DFT results

| crystal | symmetry | theory | remark | magnetic moment per formula unit [μB] |
|---|---|---|---|---|
| monoclinic NiFe2Na3O6 | C2/m | PBE+U | other calculations of this phase find no net moment | 11.00 |
| tetragonal NiPt2Sc | P4/mmm | optPBE-vdW | - | 0.44 |